Simulation summary

Task: estimate the r²SCAN+rVV10 result for C16H19BrO3S (space group P-1).
Answer: electrons per atom (filled shells, S 3p) 1.6, band centre from the valence band top (filled shells, S 3p) -7.15 eV, electrons per atom (filled shells, Br 4p) 5.0 and band centre from the valence band top (filled shells, Br 4p) -2.50 eV

Q: What does r²SCAN+rVV10 give for monoclinic NH4CaBr3 (space group P2_1)?
A: The electrons per atom (filled shells, N 2p) is 4.2, the band centre from the valence band top (filled shells, N 2p) is -7.83 eV, the electrons per atom (filled shells, H 1s) is 0.5, the band centre from the valence band top (filled shells, H 1s) is -7.83 eV, the electrons per atom (filled shells, Br 4p) is 5.7 and the band centre from the valence band top (filled shells, Br 4p) is -1.05 eV.

Task: estimate the DFT-r2SCAN result for Ti3Co2Al (space group P4/mmm).
Answer: electrons per atom (filled shells, Ti 3d) 3.0, band centre from the Fermi level (filled shells, Ti 3d) -2.09 eV, electrons per atom (filled shells, Co 3d) 7.8, band centre from the Fermi level (filled shells, Co 3d) -2.70 eV, electrons per atom (filled shells, Al 3p) 2.5 and band centre from the Fermi level (filled shells, Al 3p) -3.13 eV

Task: estimate the r²SCAN+rVV10 result for rhombohedral In2BiTe (space group R-3m).
Answer: electrons per atom (filled shells, In 5s) 1.4, band centre from the Fermi level (filled shells, In 5s) -5.00 eV, electrons per atom (filled shells, In 5p) 1.6, electrons per atom (filled shells, Bi 6s) 1.7, band centre from the Fermi level (filled shells, Bi 6s) -10.77 eV and electrons per atom (filled shells, Bi 6p) 3.3

Task: estimate the DFT-r2SCAN result for hexagonal SrNi6Si4 (space group P-6m2).
Answer: electrons per atom (filled shells, Ni 3d) 8.9, band centre from the Fermi level (filled shells, Ni 3d) -2.40 eV, electrons per atom (filled shells, Si 3p) 3.1 and band centre from the Fermi level (filled shells, Si 3p) -4.24 eV

Q: What does DFT-r2SCAN give for tetragonal Sr2Au4Ga3Si (space group P-4m2)?
A: The electrons per atom (filled shells, Si 3p) is 3.1 and the band centre from the Fermi level (filled shells, Si 3p) is -3.37 eV.

Q: What does DFT-r2SCAN give for tetragonal ZrTa5Nb4 (space group P4/mmm)?
A: The electrons per atom (filled shells, Zr 4d) is 3.1, the band centre from the Fermi level (filled shells, Zr 4d) is -1.48 eV, the electrons per atom (filled shells, Ta 5d) is 3.9, the band centre from the Fermi level (filled shells, Ta 5d) is -1.62 eV, the electrons per atom (filled shells, Nb 4d) is 4.3 and the band centre from the Fermi level (filled shells, Nb 4d) is -1.72 eV.

Task: estimate the DFT-r2SCAN result for monoclinic CsRb2YF6 (space group C2/m).
Answer: electrons per atom (filled shells, F 2p) 5.7 and band centre from the valence band top (filled shells, F 2p) -0.67 eV

Task: estimate the DFT-r2SCAN result for rhombohedral RbIn(SeO4)2 (space group R-3).
Answer: electrons per atom (filled shells, Rb 4p) 6.0, band centre from the valence band top (filled shells, Rb 4p) -7.64 eV, electrons per atom (filled shells, In 5s) 0.5, band centre from the valence band top (filled shells, In 5s) -5.81 eV, electrons per atom (filled shells, In 5p) 0.7 and band centre from the valence band top (filled shells, In 5p) -4.42 eV

Task: estimate the DFT-r2SCAN result for orthorhombic PdPt8In2 (space group Immm).
Answer: electrons per atom (filled shells, Pd 4d) 9.2, band centre from the Fermi level (filled shells, Pd 4d) -2.91 eV, electrons per atom (filled shells, Pt 5d) 9.0, band centre from the Fermi level (filled shells, Pt 5d) -3.11 eV, electrons per atom (filled shells, In 5s) 1.1 and band centre from the Fermi level (filled shells, In 5s) -6.52 eV

Q: What does r²SCAN+rVV10 give for triclinic C26H24CoN10O4S4 (space group P-1)?
A: The electrons per atom (filled shells, Co 3d) is 7.2, the band centre from the valence band top (filled shells, Co 3d) is -2.01 eV, the electrons per atom (filled shells, C 2p) is 2.4, the band centre from the valence band top (filled shells, C 2p) is -5.97 eV, the electrons per atom (filled shells, O 2p) is 5.0 and the band centre from the valence band top (filled shells, O 2p) is -5.37 eV.

Task: estimate the DFT-r2SCAN result for Pt2AgZn2 (space group P4/mbm).
Answer: electrons per atom (filled shells, Pt 5d) 9.3, band centre from the Fermi level (filled shells, Pt 5d) -3.14 eV, electrons per atom (filled shells, Ag 4d) 9.9, band centre from the Fermi level (filled shells, Ag 4d) -4.53 eV, electrons per atom (filled shells, Zn 3d) 10 and band centre from the Fermi level (filled shells, Zn 3d) -7.21 eV

Q: What does r²SCAN+rVV10 give for orthorhombic YO(NO3) (space group Aem2)?
A: The electrons per atom (filled shells, Y 4d) is 1.2, the band centre from the valence band top (filled shells, Y 4d) is -2.52 eV, the electrons per atom (filled shells, N 2p) is 1.8, the band centre from the valence band top (filled shells, N 2p) is -8.11 eV, the electrons per atom (filled shells, O 2p) is 4.6 and the band centre from the valence band top (filled shells, O 2p) is -2.79 eV.

Q: What does DFT-r2SCAN give for tetragonal Ti5Fe3 (space group P4/mmm)?
A: The electrons per atom (filled shells, Ti 3d) is 3.0, the band centre from the Fermi level (filled shells, Ti 3d) is -1.69 eV, the electrons per atom (filled shells, Fe 3d) is 7.0 and the band centre from the Fermi level (filled shells, Fe 3d) is -1.85 eV.

Task: estimate the DFT-r2SCAN result for tetragonal RhIrTaO6 (space group P4_2nm).
Answer: electrons per atom (filled shells, Rh 4d) 7.2, band centre from the Fermi level (filled shells, Rh 4d) -2.92 eV, electrons per atom (filled shells, Ir 5d) 6.7, band centre from the Fermi level (filled shells, Ir 5d) -3.53 eV, electrons per atom (filled shells, Ta 5d) 2.3 and band centre from the Fermi level (filled shells, Ta 5d) -5.64 eV

Q: What does DFT-r2SCAN give for LiAgPtCl6 (space group P-31c)?
A: The electrons per atom (filled shells, Ag 4d) is 9.9, the band centre from the valence band top (filled shells, Ag 4d) is -1.87 eV, the electrons per atom (filled shells, Pt 5d) is 8.0, the band centre from the valence band top (filled shells, Pt 5d) is -3.81 eV, the electrons per atom (filled shells, Cl 3p) is 5.4 and the band centre from the valence band top (filled shells, Cl 3p) is -2.51 eV.

Task: estimate the DFT-r2SCAN result for rhombohedral ScZrMnNi3 (space group R3m).
Answer: electrons per atom (filled shells, Ni 3d) 8.8 and band centre from the Fermi level (filled shells, Ni 3d) -2.34 eV

Task: estimate the DFT-r2SCAN result for TaRuAs (space group P-6m2).
Answer: electrons per atom (filled shells, As 4p) 3.4 and band centre from the Fermi level (filled shells, As 4p) -5.32 eV

Task: estimate the DFT-r2SCAN result for tetragonal SrIrPtGe2 (space group P4/nmm).
Answer: electrons per atom (filled shells, Ir 5d) 8.2, band centre from the Fermi level (filled shells, Ir 5d) -2.97 eV, electrons per atom (filled shells, Pt 5d) 9.1, band centre from the Fermi level (filled shells, Pt 5d) -3.87 eV, electrons per atom (filled shells, Ge 4s) 1.5 and band centre from the Fermi level (filled shells, Ge 4s) -9.13 eV

Q: What does DFT-r2SCAN give for monoclinic Au4SnGe2 (space group C2/m)?
A: The electrons per atom (filled shells, Ge 4s) is 1.7, the band centre from the Fermi level (filled shells, Ge 4s) is -8.29 eV, the electrons per atom (filled shells, Ge 4p) is 2.7 and the band centre from the Fermi level (filled shells, Ge 4p) is -3.64 eV.

Q: What does DFT-r2SCAN give for orthorhombic Cu4Au3 (space group Immm)?
A: The electrons per atom (filled shells, Cu 3d) is 9.8, the band centre from the Fermi level (filled shells, Cu 3d) is -2.59 eV, the electrons per atom (filled shells, Au 5d) is 9.7 and the band centre from the Fermi level (filled shells, Au 5d) is -4.96 eV.

Task: estimate the r²SCAN+rVV10 result for Hg2HfCl5 (space group P-1).
Answer: electrons per atom (filled shells, Hg 5d) 10, band centre from the Fermi level (filled shells, Hg 5d) -6.38 eV, electrons per atom (filled shells, Hf 5d) 2.4, electrons per atom (filled shells, Cl 3p) 5.4 and band centre from the Fermi level (filled shells, Cl 3p) -3.56 eV